Simulation summary

With DFT (r2SCAN), we obtain for gamma-Ag3SI a largest shear thickness coupling k2 of 3.3 %, a largest clamped film e31f of 0.44 C/m² and a largest harvesting figure of 1.5 GPa.

Calculations on tetragonal CrTaNbO6 (space group P4_2nm, No. 102) with PBEsol+U yield a largest shear thickness coupling k2 of 0.2 %, a largest clamped film e31f of 0.29 C/m² and a largest harvesting figure of 0.38 GPa.

With r2SCAN+rVV10 and r2SCAN, we obtain for Ag2MgGeTe4 (space group I-42m) a largest shear thickness coupling k2 of 0.3 %, a largest clamped film e31f of 0.08 C/m² and a largest harvesting figure of 0.1 GPa.

With DFT (r2SCAN), we obtain for AgBiW2O8 (space group I-4) a largest shear thickness coupling k2 of 2.6 %, a largest clamped film e31f of 0.87 C/m² and a largest harvesting figure of 2.0 GPa.

Calculations on Cu2MnSiS4 (space group I-42m) with r2SCAN and PBEsol+U yield a largest shear thickness coupling k2 of 0.9 %, a largest clamped film e31f of 0.22 C/m² and a largest harvesting figure of 0.61 GPa.

Calculations on langasite-type Sr3Fe3SbSi2O14 with r2SCAN+U and HSE06 yield a largest shear thickness coupling k2 of 8.5 %, a largest clamped film e31f of 0.84 C/m² and a largest harvesting figure of 6.1 GPa.

With DFT (r2SCAN), we obtain for tetragonal Ag2SiP2 (space group I-42d, No. 122) a largest shear thickness coupling k2 of 0.6 %, a largest clamped film e31f of 0.28 C/m² and a largest harvesting figure of 0.61 GPa.

With DFT (r2SCAN), we obtain for triclinic ZnAl2Se3S (space group P1, No. 1) a largest shear thickness coupling k2 of 0.4 %, a largest clamped film e31f of 0.12 C/m² and a largest harvesting figure of 0.19 GPa.

Calculations on orthorhombic Sr2ZnSbP (space group Cmc2_1, No. 36) with r2SCAN+rVV10 and r2SCAN yield a largest shear thickness coupling k2 of 0.8 %, a largest clamped film e31f of 0.24 C/m² and a largest harvesting figure of 0.39 GPa.

Calculations on monoclinic Ta2O5 (space group Cm, No. 8) with DFT (r2SCAN) yield a largest shear thickness coupling k2 of 2.8 %, a largest clamped film e31f of 1.25 C/m² and a largest harvesting figure of 7.0 GPa.

Calculations on orthorhombic Zn3MnO4 (space group Pmn2_1, No. 31) with r2SCAN+U and HSE06 yield a largest shear thickness coupling k2 of 17.1 %, a largest clamped film e31f of 1.34 C/m² and a largest harvesting figure of 20.2 GPa.